crystal & symmetry & functional & result \\
\hline
La2CBr & P63/mmc & r²SCAN & volume 25.2 Å³ per atom \\
Tc₂ThSi₂ & I4/mmm, #139 & r²SCAN & energy of formation -0.69 eV per atom \\
ScLiRb₂F₆ & Fm3̄m, #225 & evGW0 from PBE & least direct gap by evGW0 12.47 eV \\
AlZrAu₂ & Fm3̄m, #225 & r²SCAN & density 11.77 g/cm³; energy above competing phases 27 meV/atom; states at Fermi level 0.32 per eV per atom \\